DFT results

Q: What does DFT-PBEsol give for Sc4YAl3N8 (space group R3m)?
A: The lowest optical phonon at the zone centre (negative if imaginary) is 74.86 cm⁻¹, the mean lattice thermal conductivity at 300 K is 9.163 W/(m K), the lattice thermal conductivity across the c axis at 300 K is 9.638 W/(m K), the lattice thermal conductivity along the c axis at 300 K is 8.214 W/(m K) and the mean lattice thermal conductivity at 300 K with a single isotope of each element is 9.165 W/(m K).

Q: What does DFT (r2SCAN) give for LaYTl2S4 (space group P2/m) (+2.4% biaxial strain in the (001) plane)?
A: The lowest optical phonon at the zone centre (negative if imaginary) is 30.26 cm⁻¹, the mean electronic relative permittivity is 6.293 and the long-wavelength refractive index (mean over directions) is 2.509.